Calculated properties

- YMn2Pd9 in P4/mmm: DFT (r2SCAN) volumetric mass density 10.23 g/cm3, decomposition energy ΔEd (compound minus competing phases) 18 meV/atom, cohesive energy (E_coh) 4.48 eV per atom, DOS at the Fermi level 0.67 per eV per atom
- Ce₄Tc₇Ge₆ in Im3̄m, no. 229: DFT (PBEsol) volumetric mass density 9.52 g/cm3, DOS at the Fermi level 1.27 per eV per atom
- Sr4PtO6 in R-3c: DFT (r2SCAN) volumetric mass density 6.52 g/cm3, decomposition energy ΔEd (compound minus competing phases) -83 meV/atom, cohesive energy (E_coh) 5.21 eV per atom
- amorphous Si52Al48 oxynitride with 15% N: a learned potential specific mass 2.651 g/cm3, total atom concentration 79.052 atoms/nm³, average cation CN 4.145
- rhombohedral lanthanum nickel manganite: DFT (r2SCAN) volumetric mass density 7.01 g/cm3, decomposition energy ΔEd (compound minus competing phases) -44 meV/atom, cohesive energy (E_coh) 6.12 eV per atom
- ScIrFeGa in F4̄3m, no. 216: DFT (r2SCAN) volumetric mass density 10.11 g/cm3, ⟨dNN⟩ 2.684 Å, cell parameter a 6.200 Å, ⟨d⟩ from the Fe site to its 8 NNs 2.684 Å
- Pa₂CuAu₃ in Fmmm, no. 69: DFT (r2SCAN) volumetric mass density 15.41 g/cm3, decomposition energy ΔEd (compound minus competing phases) 2 meV/atom, cohesive energy (E_coh) 4.96 eV per atom, DOS at the Fermi level 0.37 per eV per atom
- V6AlGe in Pm-3: DFT (r2SCAN) volumetric mass density 6.24 g/cm3, decomposition energy ΔEd (compound minus competing phases) 53 meV/atom, cohesive energy (E_coh) 4.72 eV per atom, DOS at the Fermi level 1.09 per eV per atom
- BiMnVO5 in P21/c: r²SCAN+U volumetric mass density 5.61 g/cm3, decomposition energy ΔEd (compound minus competing phases) 5 meV/atom
- Cd₄Zn₃Be₁₃Te₂₀ in P4̄m2, no. 115: r²SCAN+rVV10 volumetric mass density 5.41 g/cm3, decomposition energy ΔEd (compound minus competing phases) 38 meV/atom, cohesive energy (E_coh) 3.22 eV per atom
- CsAg₄InSnAs₄Se₁₂ in I4̄, no. 82: r²SCAN+rVV10 volumetric mass density 5.26 g/cm3, cohesive energy (E_coh) 3.13 eV per atom
- Y₅TaWO₁₂ in P1̄, no. 2: DFT (r2SCAN) volumetric mass density 6.56 g/cm3, decomposition energy ΔEd (compound minus competing phases) 37 meV/atom, cohesive energy (E_coh) 7.22 eV per atom